| Compound | Space group | Functional | Result |
|---|---|---|---|
| Ni3Pd | R-3m, rhombohedral | r2SCAN | cell volume (hexagonal axes, 36 atoms) 425.2 Å³ |
| CaZr2O2N2 | Pnma, orthorhombic | rev-vdW-DF2 | cell volume 358.7 Å³; number of atoms in the cell 28; volume per atom 12.81 Å³ |
| Fe3As | Cmcm, orthorhombic | r2SCAN | cell volume (16 atoms) 208.2 Å³; volume per atom 13.01 Å³ |
| In5Ga3Te2Se2S4 | P3m1 | PET-OMAD-S+D3(BJ) (machine-learned potential) | cell volume 406.3 Å³; number of atoms in the cell 16 |
| Y2ZrN3 | P-3m1 | MS-B86bl | cell volume 82.19 Å³; number of formula units Z 1 |
| VNi2Ag | P4/mmm, tetragonal | r2SCAN | cell volume (Z = 1) 51.00 Å³ |
| AgIn3P2Se2 | P-4m2 | MACE-MPA-0 (machine-learned potential) | cell volume (Z = 1) 222.6 Å³ |
| AuNpI6 | C2/m, monoclinic | r2SCAN+rVV10 | cell volume (16 atoms) 636.3 Å³ |